First-principles data

1. Mg2Ga2Te5 in P-3m1: r2SCAN+rVV10 nearest neighbours (Ga–Te) 2.53 Å, nearest neighbours (Mg–Te) 2.85 Å
2. Ti9C2O4 in P-3c1: r²SCAN volume 11 Å³/atom